Computed values

r²SCAN run on orthorhombic LaScNi2Al4 (Amm2) finished: unit cell volume = 285.1 Å³, number of atoms in the cell = 16
r²SCAN run on tetragonal LiTl4Cl5 (P4/m) finished: unit cell volume (Z = 1) = 274.8 Å³
GGA-PBE run on hexagonal Cu3Te2Se (P-6m2) finished: unit cell volume (Z = 2) = 296.4 Å³
r²SCAN run on orthorhombic Pb2ZnS2Se (Cmc21) finished: unit cell volume (Z = 4) = 694.0 Å³
AM05 run on B2 CoZr (Pm-3m) (remark: not the ground state) finished: unit cell volume = 30.96 Å³, number of atoms in the cell = 2
PET-OMAD-S (machine-learned potential) run on orthorhombic Hf2VCN2 (Imm2) (remark: not the ground state) finished: unit cell volume (12 atoms) = 128.5 Å³
r²SCAN+rVV10 run on monoclinic Cu2ZnGeTe4 (Pc) finished: unit cell volume (Z = 2) = 427.7 Å³
HSE06+D3 run on zinc-blende GaAs (F-43m) finished: unit cell volume = 176.6 Å³, number of formula units Z = 4, volume per atom = 22.08 Å³